crystal	space group	method	result
Cu3Al2GaS6	No. 12	r2SCAN	unit cell volume 450.2 Å³; number of atoms in the cell 24
Sr2IrO4	I41/acd	r2SCAN	conventional cell volume 777.3 Å³; number of formula units Z 8
wurtzite aluminium antimonide	-	PBEsol+D3	cell volume (Z = 2) 116.8 Å³; volume per atom 29.20 Å³
wurtzite gallium monoarsenide	No. 186	RPBE+D3	conventional cell volume (Z = 2) 94.55 Å³